Calculated properties

## Sn4RuSc in I4/mcm
DFT-r2SCAN results
reflectance (450 nm): 53 %
reflectance (550 nm): 54 %
reflectance (633 nm): 55 %
reflectance (650 nm): 55 %

## SnSb2O6 in C2/c
DFT-PBEsol results
volume: 13 Å³ per atom

## HfTi2Al in Cmcm
DFT-r2SCAN results
calculated band gap: 0.0 eV

## LiMnP4O12 in P1
r2SCAN+U results
volume: 13 Å³ per atom

## MgBaSiO4 in P6_3
an estimate of Ce³⁺'s light (r2SCAN+U ΔSCF and a learned potential's force constants, scaled to measurement) results
estimated energy of Ce³⁺'s 5d-4f emission: 3.60 eV

## NbOI2 in C2, temp. 300 K
r2SCAN+rVV10 results
lattice thermal conductivity within one 100 nm grain (a): 0.95 W/(m K)
lattice thermal conductivity within one 100 nm grain (b): 14 W/(m K)
lattice thermal conductivity within one 100 nm grain (c): 6.8 W/(m K)

## Ti2RuCu in P4/mmm
DFT-r2SCAN results
mean interband ε2 from 800 to 2500 nm: 28

## CoIr2Si in Cmcm
DFT-r2SCAN results
plasma frequency: 4.71 eV
rms Fermi velocity: 4.61 ×10⁵ m/s
resistivity times mean free path: 11.4 ×10⁻¹⁶ Ω m²
lowest plasma frequency: 3.13 eV
highest plasma frequency: 6.03 eV
resistivity times mean free path along best axis: 6.59 ×10⁻¹⁶ Ω m²

## BC35N2 in Cm
r2SCAN+rVV10 results
exfoliation energy: 23.0 meV/Å²
exfoliation energy without the dispersion term: 5.9 meV/Å²

## Ca3SiO in Imma, (121) facet, top layer 2 Ca, then Ca, from the bulk band edges
DFT-r2SCAN results
remark: The ionisation energy lies outside the usual range, so it may be wrong
surface electron affinity: 1.3 eV

## AuNi2Si4 in R-3m
DFT-r2SCAN results
remark: metallic, and in good metals electrons carry most of the heat
bulk over shear modulus: 2.70
longitudinal sound speed: 5.78 km/s
transverse sound speed: 2.88 km/s
mean sound speed: 3.23 km/s
Debye temperature: 399 K
minimum lattice thermal conductivity: 1.1 W/(m K)

## Zn7P10 in Fdd2
r2SCAN+SOC results
undoped Seebeck coefficient (c, 900 K): -727 μV/K